orthorhombic Ba2SiO4 [Pnma], As on Si's site, in the growth that favours it most
functional: r²SCAN with HSE06 band edges
formation energy with Fermi level in mid gap: 0.18 eV

BiTa3O9 [P21/m, monoclinic]
functional: r2SCAN meta-GGA
calculated band gap: 3.42 eV